Simulation summary

Crystal  Symmetry  System  Functional  Volume [Å³/atom]
TiNbPd8  P4/m  at 4 GPa  DFT-HSE06  14.7